Calculations on the zirconium tin oxide Zr3SnO8 [#1] (temperature: 300, grain: 20) with r²SCAN yield a lattice thermal conductivity along the most conductive direction at 300 K (BTE, r2SCAN) of 7.54 W/(m·K), a directionally averaged lattice thermal conductivity κl at 300 K for a monoisotopic composition (Peierls–Boltzmann equation, r2SCAN) of 6.80 W/(m·K), a r2SCAN BTE 4ph share of heat-carrying phonon scattering at T = 300 K of 4.1 %, a phonon mean free path at 50% cumulative lattice thermal conductivity at 300 K (BTE, r2SCAN) of 34.5 nm, an aa component of the lattice thermal conductivity tensor at 300 K (BTE with r2SCAN force constants) of 7.44 W/(m·K) and a r2SCAN lattice thermal conductivity κL in the b direction at 300 K from the phonon Boltzmann equation of 6.69 W/(m·K).
With r2SCAN+U, we obtain for the strontium magnesium manganese oxide SrMg30MnO32 [#123] a 3d orbital population per Mn atom (occupied states) of 5.2, a centroid of the occupied Mn 3d PDOS (E_VBM = 0) of -2.56 eV, a 2p orbital population per O atom (occupied states) of 5.5 and a centroid of the occupied O 2p PDOS (E_VBM = 0) of -3.72 eV.
Calculations on the cobalt rhodium arsenide CoRh3As4 [#6] with r²SCAN yield a partial DOS of Co 3d states at EF per eV and Co atom of 0.40, a partial DOS of Rh 4d states at EF per eV and Rh atom of 0.31, a partial DOS of As 4s states at EF per eV and As atom of 0.047 and a partial DOS of As 4p states at EF per eV and As atom of 0.17.
With r2SCAN+rVV10, we obtain for C11H16BNO4 [#4] an average C Bader charge of 0.12 e, an average H Bader charge of 0.18 e, an average B Bader charge of 2.30 e, an average O Bader charge of -1.37 e and an average N Bader charge of -1.12 e.
Calculations on the cesium cobalt oxide Cs4CoO4 [#121] with r2SCAN+U+rVV10 yield a 5p orbital population per Cs atom (occupied states) of 5.9, a centroid of the occupied Cs 5p PDOS (E_VBM = 0) of -8.10 eV, a 3d orbital population per Co atom (occupied states) of 6.8, a centroid of the occupied Co 3d PDOS (E_VBM = 0) of -4.48 eV, a 2p orbital population per O atom (occupied states) of 5.2 and a centroid of the occupied O 2p PDOS (E_VBM = 0) of -1.48 eV.
With r2SCAN+rVV10, we obtain for I4/mmm In(001) on Pm-3n Nb3Ge(100) an ideal work of separation (W_sep) of 2.52 J m⁻², a shortest interatomic distance across the interface of 2.77 Å and a work function difference (In minus Nb3Ge) of 0.26 eV.
Calculations on KSb3O5 [#14] with r²SCAN yield a hull distance of 0.0 meV per atom, a cohesion energy of 4.06 eV per atom, a D_calc of 4.68 g/cm3 and a ΔHf (incl. SOC) of -1.528 eV per atom. In experiments on KSb3O5 (P21/c), the density is 4.84 g/cm³.
With r²SCAN, we obtain for Sn(PO4)F [Pnma] a shortest P–O bond length of 1.53 Å, a shortest Sn–O bond length of 1.99 Å and a shortest Sn–F bond length of 2.05 Å.
With BLYP, we obtain for a V_Si^{×} center (site 1 of 3) in Ru6GeSi5 [#47] (vs. pure elements, 24 atoms/cell) (remark: doubtful: it includes the strain energy of another functional's geometry) an E_form of 0.0 eV.
Calculations on intermetallic Pt4Ni3Sn [#139] (spin-paired calculation) with LDA yield an electronic DOS in a window of about ±0.4 eV centered on the Fermi energy of 1.374 states/eV per atom.
With r²SCAN, we obtain for Li3BO3 [#14] an average Li Bader charge of 0.89 e, an average B Bader charge of 2.40 e and an average O Bader charge of -1.69 e.
With r²SCAN, we obtain for intermetallic Nb6MoZn [#139] an average Nb Bader charge of 0.22 e, an average Mo Bader charge of -0.77 e and an average Zn Bader charge of -0.56 e.
With r²SCAN, we obtain for BiScO3 [R3c] a Bi RMS displacement per axis at 0 K of 0.033 Å, a Sc RMS displacement per axis at 0 K of 0.040 Å and an O RMS displacement per axis at 0 K of 0.059 Å.
Calculations on C5H5BrCuIN2 [#14] with HSE06 yield a calculated minimum direct band gap of 2.86 eV, a calculated fundamental gap including spin–orbit effects of 2.78 eV and a calculated smallest same-k valence-to-conduction gap with SOC of 2.78 eV.
With r2SCAN+rVV10, we obtain for the zirconium tantalum molybdenum sulfide ZrTaMo2S8 [#25] (+2% biaxial (010) strain at constant perpendicular cell length) an electronic DOS in a window of about ±0.4 eV centered on the Fermi energy of 0.491 states/eV per atom, an E_strained − E_unstrained of 11.05 meV per atom and a mean in-plane stress σ∥ (positive = tensile) of 4.565 GPa.
Calculations on Yb4AmO(BO3)3 [#8] with r²SCAN yield a calculated energy gap of 0.0 eV.